DFT results

PBEsol predicts that ZrTi2Pd5 [Imm2, #44] has a volume of the unit cell (Z = 4) of 504.3 Å³.

PBEsol gives BaPtGa [P-6m2, #187] a unit cell volume (3 atoms) of 76.98 Å³.

PBEsol predicts that Ta2MoSi2 [P4/mbm, #127] has a unit cell volume of 150.2 Å³ and a number of formula units Z of 2.

r²SCAN gives V5Mo2Rh [I4/mmm, #139] a unit cell volume (Z = 2) of 220.3 Å³ and a volume per atom of 13.77 Å³.